Simulation summary

Formula	Space group	Case	Functional	Result	experiment
LiLaN₂	Amm2	-	r2SCAN meta-GGA	volumetric mass density 5.58 g/cm3; E_coh per atom 4.50 eV atom⁻¹; density of states at the Fermi level 0.23 per eV per atom	-
TiMo₂B₆	R3̄m	-	r2SCAN meta-GGA	volumetric mass density 6.31 g/cm3; energy above the lowest-energy combination of other phases 4 meV atom⁻¹; E_coh per atom 6.57 eV atom⁻¹; density of states at the Fermi level 0.29 per eV per atom	-
Hf₂N₂Se	P3̄m1	-	r2SCAN meta-GGA	volumetric mass density 10.29 g/cm3; energy above the lowest-energy combination of other phases 14 meV atom⁻¹; E_coh per atom 6.85 eV atom⁻¹	-
Rb₂Al₂O(BO₃)₂	P312	-	r2SCAN meta-GGA	volumetric mass density 3.10 g/cm3; energy above the lowest-energy combination of other phases -29 meV atom⁻¹; E_coh per atom 5.96 eV atom⁻¹	-
Pt₂RhGa	I4/mmm	no spin	r2SCAN meta-GGA	volumetric mass density 15.98 g/cm3; E_coh per atom 5.24 eV atom⁻¹; density of states at the Fermi level 1.42 per eV per atom	-
Sr2AlVO6	Fm-3m	-	r²SCAN+rVV10	volumetric mass density 5.35 g/cm3; energy above the lowest-energy combination of other phases 46 meV atom⁻¹; E_coh per atom 6.16 eV atom⁻¹	-
LaNiCdH₂	P6₃/mmc	-	r2SCAN meta-GGA	volumetric mass density 7.03 g/cm3; energy above the lowest-energy combination of other phases 62 meV atom⁻¹; E_coh per atom 3.28 eV atom⁻¹; density of states at the Fermi level 0.56 per eV per atom	-
SnScInSe4	F222	-	DFT (PBEsol)	volumetric mass density 5.597 g/cm3; average distance from each atom to its closest neighbor 2.727 angstrom; average distance from Sn to its 6 nearest neighbors 2.819 angstrom	-
SrAu2GaSi	P4/nmm	-	r2SCAN meta-GGA	volumetric mass density 9.09 g/cm3; energy above the lowest-energy combination of other phases 64 meV atom⁻¹; E_coh per atom 3.75 eV atom⁻¹; density of states at the Fermi level 0.39 per eV per atom	-
K₂NaCrCl₆	Fm3̄m	-	r²SCAN+U+rVV10	volumetric mass density 2.45 g/cm3; energy above the lowest-energy combination of other phases 9 meV atom⁻¹	-
NbMo	Pm3̄m	-	DFT (PBEsol)	volumetric mass density 9.642 g/cm3; average distance from each atom to its closest neighbor 2.764 angstrom; length of lattice vector a 3.192 angstrom; average distance from the Mo site to its 12 nearest neighbors 2.907 angstrom	-
SrEuGe2	Amm2	-	r2SCAN meta-GGA	volumetric mass density 5.79 g/cm3; energy above the lowest-energy combination of other phases 16 meV atom⁻¹; E_coh per atom 3.68 eV atom⁻¹; density of states at the Fermi level 0.47 per eV per atom	-
Na₃Cr₅O₈	P2/m	-	r²SCAN+U	volumetric mass density 4.62 g/cm3; energy above the lowest-energy combination of other phases 110 meV atom⁻¹	-
CdGa₄Te₈	P4̄2m	-	r2SCAN meta-GGA	volumetric mass density 5.32 g/cm3; energy above the lowest-energy combination of other phases 81 meV atom⁻¹; E_coh per atom 2.68 eV atom⁻¹; density of states at the Fermi level 0.46 per eV per atom	-
Hf₂CuGaSb₂	P4̄m2	-	r²SCAN+rVV10	volumetric mass density 9.91 g/cm3; energy above the lowest-energy combination of other phases 276 meV atom⁻¹; E_coh per atom 4.58 eV atom⁻¹; density of states at the Fermi level 0.58 per eV per atom	-
KLa₂I₅	I4/mcm	-	r²SCAN+rVV10	volumetric mass density 5.31 g/cm3; energy above the lowest-energy combination of other phases 48 meV atom⁻¹; E_coh per atom 3.70 eV atom⁻¹	-
LaRu₃Zn₂	P6/mmm	-	r2SCAN meta-GGA	volumetric mass density 9.11 g/cm3; E_coh per atom 4.43 eV atom⁻¹; density of states at the Fermi level 0.57 per eV per atom	-
K₂MgCrF₆	P4/mmm	-	PBE+U	volumetric mass density 3.09 g/cm3	-
SrScGe	I4/mmm	-	DFT (PBE)	volumetric mass density 4.11 g/cm3; energy above the lowest-energy combination of other phases 65 meV atom⁻¹; E_coh per atom 3.76 eV atom⁻¹; density of states at the Fermi level 0.40 per eV per atom	-
RbAgNi₂F₆	P4/mmm	-	r²SCAN+U	volumetric mass density 5.45 g/cm3	-
ZrCl3	P63/m	-	r²SCAN+D4	volumetric mass density 2.95 g/cm3; energy above the lowest-energy combination of other phases 70 meV atom⁻¹; density of states at the Fermi level 0.14 per eV per atom	ZrCl3 (phase not stated): density 3.05 g/cm³
Na2GeTeO6	R3	-	DFT (PBE)	volumetric mass density 4.50 g/cm3; energy above the lowest-energy combination of other phases -37 meV atom⁻¹; E_coh per atom 4.21 eV atom⁻¹	-
triclinic IrTe2	P-1	-	r²SCAN+rVV10	volumetric mass density 10.17 g/cm3; energy above the lowest-energy combination of other phases 32 meV atom⁻¹; E_coh per atom 4.51 eV atom⁻¹; density of states at the Fermi level 0.29 per eV per atom	IrTe2 (P-3m1): density 10.3 g/cm³ (X-ray density)
sodium tetrahydridogallate	I4₁/a	-	r2SCAN meta-GGA	volumetric mass density 2.29 g/cm3; energy above the lowest-energy combination of other phases 9 meV atom⁻¹; E_coh per atom 2.37 eV atom⁻¹	-
LiLa₂FeO₆	R3̄	-	r²SCAN+rVV10	volumetric mass density 6.55 g/cm3; E_coh per atom 6.06 eV atom⁻¹	-
LiBr₃·2H₂O	P1	-	r²SCAN+rVV10	volumetric mass density 2.95 g/cm3; E_coh per atom 3.10 eV atom⁻¹	-
Rb2PdF6	Fm-3m	-	r2SCAN meta-GGA	volumetric mass density 4.17 g/cm3; E_coh per atom 3.55 eV atom⁻¹	-
RbNiO₂	I4̄2d	-	r²SCAN+U	volumetric mass density 4.56 g/cm3; energy above the lowest-energy combination of other phases 48 meV atom⁻¹	-
half-Heusler MnNiSb	F-43m	-	r2SCAN meta-GGA	volumetric mass density 7.65 g/cm3; energy above the lowest-energy combination of other phases -120 meV atom⁻¹; E_coh per atom 3.86 eV atom⁻¹; density of states at the Fermi level 0.29 per eV per atom	density 7530 kg/m³ (C1_b half-Heusler)
zincblende zinc monosulfide	-	-2% biaxial strain in the (001) plane	DFT (PBEsol)	volumetric mass density 4.295 g/cm3; average distance from each atom to its closest neighbor 2.305 angstrom; shortest Zn–neighbor distance in the first coordination shell 2.305 angstrom; d_max from Zn to its first coordination shell 2.305 angstrom	unstrained ZnS (α, cubic, F-43m): density 4.09 g/cm³ (293 K)
TiW₂Os₃N₂	P3̄m1	-	r2SCAN meta-GGA	volumetric mass density 17.28 g/cm3; E_coh per atom 7.35 eV atom⁻¹; density of states at the Fermi level 0.40 per eV per atom	-
Ca(SCN)Cl	Pnma	-	r²SCAN+rVV10	volumetric mass density 2.37 g/cm3; energy above the lowest-energy combination of other phases 145 meV atom⁻¹; E_coh per atom 5.03 eV atom⁻¹	-